Computed values

PBEsol, with the gap widened to HSE06's predicts that KAgO (I4/mmm) (carriers: holes) has an electronic part of the relative permittivity after widening the bandgap to that of HSE06 of 3.4 and a static dielectric constant with the band gap corrected to the HSE06 value of 5.8.